Calculated properties

[PBEsol] SnPb3O [Pm-3m]: cell volume (Z = 1) = 124.8 Å³
[PBEsol] Ti2SrBaO6 [P4mm]: unit cell volume (10 atoms) = 122.3 Å³
[r2SCAN+rVV10] Fr3BAsP [Cc]: volume of the unit cell = 938.6 Å³, number of formula units Z = 4, volume per atom = 39.11 Å³
[PBEsol] NiZrGe [P4/nmm]: unit cell volume = 92.74 Å³, number of atoms in the cell = 6
[MACE-MPA-0 (machine-learned potential)] HfSrSi3O9 [P-6c2]: cell volume = 392.2 Å³, number of formula units Z = 2
[HSE06] AlGa4AsSb4 [Cm]: unit cell volume = 554.4 Å³, number of formula units Z = 2
[r2SCAN] ZrHfCN [R3m]: conventional cell volume (hexagonal axes, 12 atoms) = 147.8 Å³
[r2SCAN] NiPt3Ge2 [Pmc21]: unit cell volume (12 atoms) = 180.0 Å³